Computed values

Y2SeS (R-3m) by r2SCAN => unit cell volume (hexagonal axes, 12 atoms) 270.7 Å³
HoZn2 (Imma) by r2SCAN => unit cell volume (Z = 4) 231.2 Å³, volume per atom 19.27 Å³
BaAg2BiF8 (Pmn2_1) by r2SCAN => conventional cell volume 387.1 Å³, number of atoms in the cell 24, volume per atom 16.13 Å³
Li4Cl3F (Pm-3m) by PBEsol => cell volume (Z = 1) 116.3 Å³
LuMgGa (P-62m) by r2SCAN => cell volume 190.8 Å³, number of formula units Z 3
Ti5NiIr4 (P4/mmm) by r2SCAN => volume of the unit cell 145.6 Å³, number of formula units Z 1
mercury telluride (F-43m) by LDA (remark: doubtful) => cell volume V 266.0 Å³, number of formula units Z 4, volume per atom 33.25 Å³
Mg3CdO4 (Pmmm) by r2SCAN => volume of the conventional unit cell (8 atoms) 83.20 Å³
Pb2SnCd2S5 (R3m) by PW91 => unit cell volume (hexagonal axes, Z = 3) 720.0 Å³
Ca4Mg3CoS8 (Fmm2) by r2SCAN => volume of the unit cell 1352 Å³, number of atoms in the cell 64
MgPbSeTe (R3m) by r2SCAN => unit cell volume (hexagonal axes, Z = 3) 332.5 Å³
Cu2As2O7 (C2/m) by r2SCAN => unit cell volume (22 atoms) 302.5 Å³
palladium by PBEsol => volume of the conventional unit cell (4 atoms) 58.34 Å³
CaPbZr2O6 (P4/mmm) by PBE => unit cell volume (Z = 1) 144.0 Å³
Li3Fe6O10 (P1) by r2SCAN+U => unit cell volume (Z = 1) 187.2 Å³, volume per atom 9.850 Å³
YFAt2 (Cm) by LDA => unit-cell volume 224.8 Å³, number of atoms in the cell 8